[r2SCAN] TaCrSi (space group #62): ΔE_hull = 0.0 meV/atom, E_coh = 5.82 eV per atom, density of states at the Fermi level = 0.22 per eV per atom, γ_bare = 1.59 mJ/(mol K²), D_calc = 10.03 g cm⁻³, DFT+SOC formation energy = -0.453 eV per atom
[r2SCAN] Ca2Ni3AgSb4 (space group #115): ΔE_hull = 79 meV/atom, E_coh = 3.61 eV per atom, density of states at the Fermi level = 0.37 per eV per atom, γ_bare = 8.8 mJ/(mol K²), D_calc = 6.77 g cm⁻³, DFT+SOC formation energy = -0.487 eV per atom